Calculations on Ti₂OsIr₂Ge₂ (I4̄2d) with DFT-r2SCAN yield a volume of the conventional unit cell of 431.5 Å³, a number of formula units Z of 4 and a volume per atom of 15.41 Å³.

With DFT (LDA), we obtain for GeSi7 (Amm2) a unit-cell volume of 320.6 Å³ and a number of formula units Z of 2.

With DFT-PBEsol, we obtain for Sc₃Co₂Zn (P4/mmm) a conventional cell volume (Z = 1) of 94.18 Å³ and a volume per atom of 15.70 Å³.

Calculations on Hf₄GaSi (I422) with HSEsol+SOC yield a conventional cell volume (Z = 2) of 225.5 Å³.